Simulation summary

crystal, symmetry, case, method, result, experiment
YPbCl5, P2_1/c, -, r2SCAN+rVV10, density 4.22 g/cm³; energy above competing phases 11 meV/atom; cohesive energy 4.16 eV/atom, -
Bi2AuGd6, P-62m, -, r²SCAN, density 9.69 g/cm³; energy above competing phases -44 meV/atom; cohesive energy 4.36 eV/atom; states at Fermi level 0.48 per eV per atom, -
Ga2Co4MnMo, P4/mmm, -, r²SCAN, density 8.89 g/cm³; cohesive energy 4.38 eV/atom; states at Fermi level 0.325 per eV per atom, -
ordered LiSe0.75S0.25, Pmn2_1, -, r²SCAN, density 2.79 g/cm³; energy above competing phases 73 meV/atom; cohesive energy 3.14 eV/atom, -
Co7Pt, P4/mmm, -, r²SCAN, density 10.95 g/cm³; energy above competing phases 32 meV/atom; cohesive energy 4.88 eV/atom; states at Fermi level 0.63 per eV per atom, -
ZnO, F-43m, -1.2% biaxial strain in the (001) plane, GGA-PBEsol, density 5.740 g/cm³; mean distance to the nearest neighbour 1.970 Å; shortest distance from Zn to its first shell of neighbours 1.970 Å; longest distance from Zn to its first shell of neighbours 1.970 Å; strain normal to the (001) plane 1.835 %, "unstrained ZnO (hexagonal, P63mc): density = 5.66 g/cm³"
PdPo, P6_3/mmc, -, r²SCAN, density 11.15 g/cm³; energy above competing phases -26 meV/atom; cohesive energy 3.41 eV/atom; states at Fermi level 0.48 per eV per atom, -
Ag2MgLa, Fm-3m, -, r²SCAN, density 6.65 g/cm³; cohesive energy 3.10 eV/atom; states at Fermi level 1.10 per eV per atom, -
CrMnLiO4, P2/m, -, r2SCAN+U, density 4.25 g/cm³; energy above competing phases 52 meV/atom, -
FeIn2O5H, R3m, -, r2SCAN+rVV10, density 6.00 g/cm³; energy above competing phases 41 meV/atom; cohesive energy 4.67 eV/atom, -
SiS2, C2, -, r²SCAN, density 1.58 g/cm³; energy above competing phases 42 meV/atom; cohesive energy 4.24 eV/atom, "SiS2 (Ibam): density = 2020 kg/m³, or 2.02 g/cm³ (298 K), cohesive energy = 4.21 eV per atom (heats of formation)"
In2Ni3Li3, I-42d, -, r²SCAN, density 6.38 g/cm³; energy above competing phases 82 meV/atom; cohesive energy 3.09 eV/atom; states at Fermi level 0.47 per eV per atom, -